Computed values

- YVO3 [Imma]: r²SCAN+SOC anisotropy constant K 0.080 MJ/m³, MAE 0.029 meV per magnetic atom
- Sc$_2$CrGa$_3$ [P6$_3$/mmc]: r²SCAN+SOC anisotropy constant K 0.16 MJ/m³, MAE 0.11 meV per magnetic atom, anisotropy field B$_a$ 1.2 T, magnetic hardness parameter κ 1.28, upper limit of the energy product 25 kJ/m³, spin magnetisation 0.35 T
- Cr2P2O7 [C2/m]: r²SCAN+SOC anisotropy constant K 1.06 MJ/m³, MAE 0.43 meV per magnetic atom
- HfCoCuAl [F$\bar{4}$3m]: r²SCAN+SOC anisotropy constant K -0.79 MJ/m³, MAE -0.28 meV per magnetic atom
- CrRh$_5$As [P4/mmm]: r²SCAN+SOC anisotropy constant K -0.050 MJ/m³
- CrNiRuRh [Pmmm]: r²SCAN+SOC anisotropy constant K 2.74 MJ/m³, MAE 0.29 meV per magnetic atom
- Mn3Co3Ga2 [Pmmm]: r²SCAN+SOC anisotropy constant K 0.13 MJ/m³, MAE 0.014 meV per magnetic atom, anisotropy field B$_a$ 0.19 T, magnetic hardness parameter κ 0.23, upper limit of the energy product 238 kJ/m³, spin magnetisation 1.75 T
- Fe$_2$AlGe [P4/mmm]: r²SCAN+SOC anisotropy constant K 2.46 MJ/m³, MAE 0.38 meV per magnetic atom
- Cs$_2$AgCrCl$_6$ double perovskite [Fm$\bar{3}$m]: r²SCAN+SOC anisotropy constant K -0.0087 MJ/m³, MAE -0.014 meV per magnetic atom
- Sr$_2$FeGa$_3$ [P6$_3$/mmc]: r²SCAN+SOC anisotropy constant K -0.32 MJ/m³, MAE -0.27 meV per magnetic atom
- FePd$_9$Au$_2$ [P4/mmm]: r²SCAN+SOC anisotropy constant K -0.73 MJ/m³, MAE -0.82 meV per magnetic atom
- FePt$_4$ [R$\bar{3}$m]: r²SCAN+SOC anisotropy constant K -1.73 MJ/m³, MAE -0.80 meV per magnetic atom, spin magnetisation 0.65 T
- CoPdCu [P4/nmm]: r²SCAN+SOC anisotropy constant K 0.70 MJ/m³, MAE 0.16 meV per magnetic atom, anisotropy field B$_a$ 2.6 T, magnetic hardness parameter κ 1.41, upper limit of the energy product 87 kJ/m³, spin magnetisation 0.66 T
- Zr$_4$MnCu [P4/mcc]: r²SCAN+SOC anisotropy constant K -0.53 MJ/m³, MAE -0.39 meV per magnetic atom
- Co3Pt [Cmmm]: r²SCAN+SOC anisotropy constant K 3.03 MJ/m³, MAE 0.31 meV per magnetic atom, anisotropy field B$_a$ 5.2 T, magnetic hardness parameter κ 1.33, upper limit of the energy product 432 kJ/m³, spin magnetisation 1.47 T [measured: Co3Pt (phase not stated): magnetic anisotropy constant = 2 MJ/m³ (298 K), saturation magnetisation = 1.382 T (chemically ordered)]
- Sc$_2$VTe$_4$ [Cm]: r²SCAN+SOC anisotropy constant K 0.11 MJ/m³, MAE 0.13 meV per magnetic atom